Crystal & Symmetry & Functional & Result \\
\hline
MgYIr$_{4}$ & F$\bar{4}$3m & PET-OMat-S (machine-learned potential) & cell volume (Z = 4) 418.9 Å³ \\
Ta$_{6}$GaPb & Pm$\bar{3}$ & DFT-PBE & unit-cell volume 148.1 Å³; number of formula units Z 1; volume per atom 18.52 Å³ \\
Li$_{4}$SnSiS$_{6}$ & Cm & DFT-r2SCAN & cell volume V 503.2 Å³; number of atoms in the cell 24; volume per atom 20.97 Å³ \\
Pd$_{3}$Bi & Pmma & DFT-r2SCAN & conventional cell volume 276.5 Å³; number of formula units Z 4; volume per atom 17.28 Å³ \\